Simulation summary

[GGA-PBEsol] Co11Pb5 [Pm-3m]: unit cell volume (16 atoms) = 227.7 Å³
[r²SCAN+rVV10] LuAgCdSe3 [Imm2]: volume of the conventional unit cell = 274.3 Å³, number of formula units Z = 2
[HSE06+D3] RaInAlTe4 [I-4]: unit-cell volume (14 atoms) = 504.3 Å³
[GGA-PBEsol] BaZnGe [P63/mmc]: conventional cell volume (6 atoms) = 160.8 Å³